Calculated properties

| Formula | Space group | Functional | Energy above hull [meV/atom] | Cohesive energy [eV/atom] | States at Fermi level [per eV per atom] | Unenhanced Sommerfeld coefficient [mJ/(mol K²)] | Density [g/cm³] |
|---|---|---|---|---|---|---|---|
| orthorhombic Ca$_6$In$_5$Ge | Cmmm, no. 65 | r2SCAN | 49 | 2.94 | 0.40 | 11.2 | 4.48 |